We ran r2SCAN on Hf<sub>4</sub>SnAsN<sub>2</sub> (P-6m2) and found that its states at the Fermi level per eV per atom of its element (Hf 5d) is 0.40, its states at the Fermi level per eV per atom of its element (Sn 5s) is 0.025, its states at the Fermi level per eV per atom of its element (Sn 5p) is 0.23, its states at the Fermi level per eV per atom of its element (As 4s) is 0.010, its states at the Fermi level per eV per atom of its element (As 4p) is 0.063 and its states at the Fermi level per eV per atom of its element (N 2p) is 0.065.